K2AgTaTe4 (space group Fddd) was studied in r²SCAN+rVV10, where its cell volume V equals 2290 Å³ and its number of atoms in the cell equals 64.
Within MACE-MPA-0+D3(BJ) (machine-learned potential), In3Al3SbP3As2 (space group Cm) is found to have a unit cell volume of 601.4 Å³ and a number of formula units Z of 2.
Within r2SCAN meta-GGA, RhPtNiAl3 (space group P4mm) is found to have a unit-cell volume (6 atoms) of 78.82 Å³ and a volume per atom of 13.14 Å³.
Mg2Cd3ZnS6 (space group C222) was studied in DFT (PBEsol), where its unit cell volume (Z = 2) equals 551.5 Å³.
Within r2SCAN meta-GGA, Au2ZrAl (space group Fm-3m) is found to have a unit-cell volume of 289.0 Å³ and a number of atoms in the cell of 16.
NaTaWB6 (space group Pbam) was studied in r2SCAN meta-GGA, where its unit-cell volume (Z = 4) equals 348.1 Å³ and its volume per atom equals 9.670 Å³.
Ni3Bi2S2 (space group C2/m) was studied in DFT (PBE), where its volume of the conventional unit cell equals 524.1 Å³, its number of formula units Z equals 4 and its volume per atom equals 18.72 Å³.
Within r2SCAN meta-GGA, CuSb (space group P63/mmc) is found to have a conventional cell volume of 77.08 Å³ and a number of formula units Z of 2.
triclinic CuWO4 was studied in r2SCAN meta-GGA, where its unit cell volume equals 133.6 Å³, its number of atoms in the cell equals 12 and its volume per atom equals 11.13 Å³.
Within PET-OMAD-S+D3(BJ) (machine-learned potential), KAgZrS3 (space group Cmcm) is found to have a cell volume of 496.4 Å³, a number of formula units Z of 4 and a volume per atom of 20.68 Å³.
Within r²SCAN+rVV10, NaI (space group F-43m) is found to have a volume of the conventional unit cell (Z = 4) of 346.4 Å³ and a volume per atom of 43.30 Å³.
Mg2ZnS3 (space group P-3m1) was studied in PET-OMat-S (machine-learned potential), where its volume of the unit cell (6 atoms) equals 104.9 Å³ and its volume per atom equals 17.48 Å³.
Within DFT (PBE), NaBiS2 (space group I41/amd) is found to have a unit cell volume of 383.7 Å³ and a number of formula units Z of 4.
Mg2HgS2Se (space group P3m1) was studied in vdW-DF, where its unit cell volume equals 160.0 Å³, its number of formula units Z equals 1 and its volume per atom equals 26.67 Å³.
Within HSE06 hybrid DFT, TiRu2RhAl2 (space group P2/m) is found to have a conventional cell volume of 80.91 Å³ and a number of formula units Z of 1.
ScNi4Pb (space group Cmmm) was studied in optB86b-vdW, where its unit cell volume equals 178.6 Å³ and its number of formula units Z equals 2.
Al2SnI4Br2 (space group P1) was studied in rev-vdW-DF2, where its unit cell volume equals 342.0 Å³ and its number of atoms in the cell equals 9.
YMo4N5 (space group Pbcm) was studied in r2SCAN meta-GGA, where its unit cell volume equals 969.6 Å³ and its number of atoms in the cell equals 80.
Within r2SCAN meta-GGA, WPtGe (space group Pnma) (remark: doubtful: the cell's symmetry or starting geometry may have kept it from a lower structure) is found to have a conventional cell volume (12 atoms) of 182.4 Å³ and a volume per atom of 15.20 Å³.
Within DFT (PBEsol), NiIrSi2 (space group Pmn21) is found to have a cell volume V (Z = 2) of 105.2 Å³ and a volume per atom of 13.15 Å³.
Within DFT (PBE), AlN (space group F-43m) is found to have a unit cell volume of 85.22 Å³ and a number of atoms in the cell of 8.
Ag2Hg2Sc2TeS5 (space group P1) was studied in DFT (PBEsol), where its volume of the conventional unit cell equals 302.0 Å³ and its number of formula units Z equals 1.
Within DFT (PBEsol), Ta2FeSi2 (space group P4/mbm) is found to have a cell volume of 140.5 Å³, a number of formula units Z of 2 and a volume per atom of 14.05 Å³.
MnCo2Ir (space group P4/mmm) was studied in r2SCAN meta-GGA, where its unit cell volume equals 198.7 Å³, its number of formula units Z equals 4 and its volume per atom equals 12.42 Å³.
monoclinic Bi2O3 was studied in LAK, where its cell volume equals 354.8 Å³, its number of atoms in the cell equals 20 and its volume per atom equals 17.74 Å³.
Within PET-OMat-S (machine-learned potential), RhC6N6H3 (space group P-31m) is found to have a unit cell volume of 223.3 Å³ and a number of atoms in the cell of 16.
AlScTa2O8 (space group I-4) was studied in MACE-MPA-0 (machine-learned potential), where its conventional cell volume equals 252.3 Å³ and its number of formula units Z equals 2.
Within SevenNet-l3i5 (machine-learned potential), BaTiS3 (space group Amm2) is found to have a cell volume (Z = 2) of 227.4 Å³.
Within r²SCAN+U, rock-salt UO is found to have a unit cell volume of 124.6 Å³ and a number of formula units Z of 4.
RhPtAl2 (space group Cmmm) was studied in DFT (PBEsol), where its volume of the conventional unit cell (8 atoms) equals 109.9 Å³.
spinel Tm2CdS4 was studied in DFT (PBEsol), where its volume of the unit cell (56 atoms) equals 1337 Å³ and its volume per atom equals 23.87 Å³.
Within r²SCAN+U, Ni2Te3O7(SeO3) (space group Pnma) is found to have a volume of the unit cell of 901.1 Å³ and a number of atoms in the cell of 64.